Calculated properties

When Sc6In2ON in Fm-3m, no. 225 is calculated with r²SCAN, the formation energy from the elements is -1.45 eV per atom.

We ran HSE06 on PaHfMoO6 in P-31c, no. 163 and found that its computed E_gap is 3.06 eV.

When a freestanding sheet of mercury(II) selenide in Pnma, no. 62 (2-layer stack) is calculated with HSE06+D3, the cleaving energy is 0.34 J m⁻².

When Ge3As2Se6 in R-3m is calculated with r²SCAN+SOC (remark: The undoped crystal's own electrons and holes change the coefficient by 10 μV/K or more up to 10¹⁹ per cm³ at 600 K and up to 10²⁰ at 900 K, and the second set's often at heavier doping and lower temperature too. Those values hang on the gap, and on giving electrons and holes the same relaxation time. r2SCAN usually makes a gap too narrow. HSE06 gives these bands a gap of 0.54 eV), the intrinsic electrical conductivity in the a direction divided by the relaxation time at 300 K is 0.010 ×10¹⁸ per Ω m s, the intrinsic electrical conductivity in the a direction divided by the relaxation time at 600 K is 0.63 ×10¹⁸ per Ω m s and the intrinsic electrical conductivity in the a direction divided by the relaxation time at 900 K is 2.9 ×10¹⁸ per Ω m s.

We ran r²SCAN on BaMg2N2 in P-3m1, no. 164 and found that its r2SCAN-calculated ε_inf is 6.26.

When Mg0.75Zn0.25Se/Cd0.5Zn0.5Se, coherently strained to (001)-oriented InP is calculated with HSE06+SOC, the conduction band step from Mg0.75Zn0.25Se to Cd0.5Zn0.5Se is -0.738 eV, the valence band step from Cd0.5Zn0.5Se to Mg0.75Zn0.25Se is -0.619 eV, the computed bandgap of Mg0.75Zn0.25Se is 3.11 eV and the computed bandgap of Cd0.5Zn0.5Se is 1.75 eV.

We ran DD-RSH-CAM on an aluminum atom occupying a tin lattice site in Hf3SnO8 in P2, no. 3 and found that its (-1/0) defect level above the top of the valence band is 2.25 eV and its (-1/0) defect level below the bottom of the conduction band is 4.56 eV.

We ran r²SCAN+rVV10 on HfN(100)/AlAs(110) (remark: this method failed a lab check: work of separation) and found that its work of separation is 1.49 J m⁻².

When LaPt2Ga in Pnma, no. 62 is calculated with r²SCAN, the ρ × λ (worst axis) is 37.6 ×10⁻¹⁶ Ω m².

We ran HSE06 on chalcopyrite silver aluminum disulfide in I-42d, no. 122 (ε_biax = -1% in the (100) plane) and found that its computed E_gap is 3.18 eV. Measurements on unstrained AgAlS2 (chalcopyrite, I-42d) find a band gap of 3.13 eV.

When a (10-11)-oriented surface of TiMo3C4 in R3m, no. 160 is calculated with r²SCAN, the E_surf is 3.42 J m⁻².

We ran r²SCAN+rVV10 on Tl2BiInCl6 in R3, no. 146 and found that its CBM effective mass is 1.30 m_0.

We ran r²SCAN on OsSi2 in Cmce and found that its magnetic moment per atom is 0.00 μB per atom.

When BaAu2(SO4)4 in C2/m, no. 12 (temp. 300 K) is calculated with r²SCAN, the median speed of heat-carrying phonons along the lowest-κ direction is 0.85 km/s.

When a (001)-oriented surface of Mg2HgZn2Se5 in I-4m2, no. 119 is calculated with r²SCAN+rVV10 (remark: may be polar), the E_surf is 1.48 J m⁻².

When AcScGeO5 in C2/c, no. 15 is calculated with r²SCAN, the energy above the ground-state hull is 14 meV per atom, the cohesive energy per atom is 6.33 eV per atom, the D_calc is 6.28 g/cm³ and the formation energy E_f calculated with spin–orbit coupling (SOC) is -3.125 eV per atom.

We ran HSE06 on Bi on Ge's site next to a vacancy of Ge in diamond-cubic Ge in Fd-3m and found that its association energy (energy released on pairing) for Bi_Ge⁺¹ + V_Ge⁻¹ -> (Bi_Ge–V_Ge)⁰ is 1.48 eV, its association energy (energy released on pairing) for Bi_Ge⁺¹ + V_Ge⁻² -> (Bi_Ge–V_Ge)⁻¹ is 1.62 eV, its association energy (energy released on pairing) for Bi_Ge⁺¹ + V_Ge⁻³ -> (Bi_Ge–V_Ge)⁻² is 1.84 eV and its association energy (energy released on pairing) for Bi_Ge⁺¹ + V_Ge⁻⁴ -> (Bi_Ge–V_Ge)⁻³ is 1.99 eV.

When PbTi0.25Hf0.75O3/PbHfO3, coherently strained to (001)-oriented La0.5Y0.5ScO3 is calculated with a dielectric-dependent hybrid+SOC, the valence band step from PbHfO3 to PbTi0.25Hf0.75O3 is 0.132 eV, the computed bandgap of PbTi0.25Hf0.75O3 is 3.008 eV and the computed bandgap of PbHfO3 is 3.059 eV.

When K vacancy in K5AgO2S in P4/mmm (site 1a at 0 0 0, in the growth that favours it most) is calculated with r²SCAN+rVV10 with HSE06 band edges (remark: further charges may be stable), the formation energy (EF = Eg/2) is 0.95 eV.

When ZnPb2SnTe4 in P2/m, no. 10 is calculated with r²SCAN, the D_calc is 7.377 g/cm³, the nearest-neighbor distance averaged over all atoms is 3.067 Å, the a-axis length is 7.661 Å, the b is 4.441 Å, the unit-cell parameter c is 7.770 Å and the angle between the a and c axes of the conventional cell is 109.2 deg.

We ran r²SCAN on SrTaIr in P4/nmm, no. 129 and found that its atomic volume is 25.7 Å³/atom.

When Ag3CoF6 in Immm, no. 71 is calculated with r²SCAN+U, the energy above the ground-state hull is 92 meV per atom and the D_calc is 5.89 g/cm³.

We ran r²SCAN shifted to the HSE06 gap on Eu2GdSbO6 in I4/m, no. 87 and found that its computed offset of the absorption onset above the band gap is 0.32 eV, its photon energy at which the direct absorption coefficient reaches 10 μm⁻¹ is 3.93 eV, its direct optical absorption coefficient α at λ = 589 nm is 0.00 per μm and its ideal solar cell efficiency for a 0.5 μm thick absorber with direct absorption only is 8.1 %.

When Mg3TiNi2 in Fd-3m, no. 227 is calculated with r²SCAN, the elastic tensor component C11 is 149 GPa, the elastic tensor component C12 is 55.3 GPa and the elastic tensor component C44 is 58.3 GPa.

When electrons as charge carriers in Ag2HgGeTe2S2 in C2, no. 5 is calculated with HSE06+SOC, the maximum PF/τ at 300 K is 3.7 ×10¹⁰ W/(m K² s), the maximum PF/τ at 600 K is 13 ×10¹⁰ W/(m K² s) and the maximum PF/τ at 900 K is 25 ×10¹⁰ W/(m K² s).

We ran r²SCAN on Y2Pt4In3Si in P-4m2, no. 115 and found that its electric field gradient (EFG) Vzz at yttrium nuclei is 6.98 ×10²¹ V/m², its asymmetry parameter of the electric field gradient at Y is 0.19 and its asymmetry parameter of the electric field gradient at Si is 0.00.

When La3Zn2Ga9 in Immm, no. 71 is calculated with r²SCAN, the interband contribution to ε2 at 3 eV is 18 and the interband contribution to ε2 at 5 eV is 6.9.

When YGaI2Cl2 in P-1, no. 2 ((001) biaxial strain, ε∥ = +2%, ε⊥ = 0) is calculated with r²SCAN (remark: doubtful), the CBM effective mass is 1.43 m_0.

When La2GaGe2 in C2/m, no. 12 is calculated with r²SCAN+rVV10, the magnetic moment per atom is 0.00 μB per atom.

We ran r²SCAN+rVV10 on RbBaPS4 in Pnma, no. 62 and found that its magnitude of the Ba quadrupole coupling constant is 35.5 MHz, its highest Ba NQR frequency is 18.3 MHz, its electric field gradient (EFG) Vzz at phosphorus nuclei is 0.50 ×10²¹ V/m² and its asymmetry parameter of the electric field gradient at P is 0.37.

When thenardite-type cadmium orthosilicate is calculated with r²SCAN, the Raman shift Δν̃ of the most intense peak is 849 1/cm, the percentage contribution of the strongest mode to the total integrated Raman intensity is 26, the scattering efficiency of the strongest Raman line is 44 ×10⁻⁹ per cm per sr, the total Raman scattering efficiency is 170 ×10⁻⁹ per cm per sr and the average electronic dielectric constant is 3.67.

We ran r²SCAN on Y2HfIr2In3 in Amm2 and found that its elastic tensor component C44 is 37.7 GPa, its elastic tensor component C55 is 53.9 GPa and its elastic tensor component C66 is 65.8 GPa.